Simulation summary

compound & space group & method & remark & energy relative to the Fm$\bar{3}$m ordering [meV/atom] \\
\hline
Sr2HgGe & Pm-3m & HSEsol & doubtful: it includes the strain energy of another functional's geometry & -27.59 \\